Simulation summary

Crystal, Space group, Method, Remark, Formation energy [eV/atom]
LiTlReBr6, P-31c, r2SCAN+rVV10, -, -0.81
NaSr6O6F, P1, PBEsol, -, -2.75
TiNbCo10, C2/m, SOGGA11, doubtful: it includes the strain energy of another functional's geometry, -0.10
Cd2Zn4Se4STe, P1, SCAN, doubtful: it includes the strain energy of another functional's geometry, -0.71